Within r2SCAN+rVV10, ordered Ta₂Se₀.₅S₀.₅ (P4mm, tetragonal) is found to have a theoretical band gap E_g of 0.0 eV.